Computed values

1. Zr2AuC (R-3m): r2SCAN density 9.504 g/cm³, mean distance to the nearest neighbour 2.480 Å, lattice constant a 3.352 Å, lattice constant c 21.09 Å, mean distance from the Zr site to its 3 nearest neighbours 2.322 Å
2. 2H-S2W, Re substitutional on W neighboring an O substitutional on S: HSE06 (remark: at or just beyond a band edge in HSE06) transition level above valence band (0/-1) 1.52 eV, transition level below conduction band (0/-1) -0.01 eV
3. GeHf2N (P63/mmc), under biaxial strain of +1.2% in the (0001) plane: r²SCAN-L density of states within about 0.2 eV of the Fermi level 0.383 states/eV per atom, mean in-plane stress, positive in tension 2.320 GPa
4. Cu10HfSr (Pmmm): r2SCAN volume 14.5 Å³ per atom